Task: estimate the PBEsol+D3(BJ) result for Mg₂In₂O₅ (magnesium indium oxide) [R3m] (+1.5% uniaxial strain along [0001]).
Answer: volume per atom 13.1 Å³ per atom

Task: estimate the r²SCAN+rVV10 result for the 1L MoSSe (S side down)/silver(100) interface.
Answer: work of separation without relaxation 0.801 J/m2, monolayer–substrate separation 2.572 Å and WF of the contact 4.361 eV

Q: What does r²SCAN with spin–orbit coupling give for electron carriers in chalcopyrite zinc silicon nitride?
A: The largest ratio of power factor to scattering time at room temperature is 4.6 ×10¹⁰ W/(m K² s), the largest ratio of power factor to scattering time at 600 K is 13 ×10¹⁰ W/(m K² s) and the largest ratio of power factor to scattering time at 900 K is 25 ×10¹⁰ W/(m K² s).

Task: estimate the DFT (r2SCAN) result for the (001) face of Ca₂ScGaO₅ (calcium scandium gallium oxide) [Pnma].
Answer: γ_surf 1.25 J/m2